Computed values

According to r2SCAN+D4, orthorhombic SiSe2 (Ibam) has a volume of the unit cell (12 atoms) of 341.3 Å³ and a volume per atom of 28.44 Å³.
According to GGA-PBEsol, Heusler ZrNi<sub>2</sub>Ga has a volume of the unit cell of 219.6 Å³ and a number of formula units Z of 4.